Simulation summary

We ran r2SCAN with spin-orbit coupling in second variation on FeSb3 [Im-3] and found that its orbital magnetic moment of the most magnetic atom (r2SCAN) is 0.065 μ_B.

When RbMnBr3 [Cmcm, no. 63] is calculated with r2SCAN with spin-orbit coupling in second variation, the orbital magnetic moment of the most magnetic atom (r2SCAN) is 0.008 μ_B.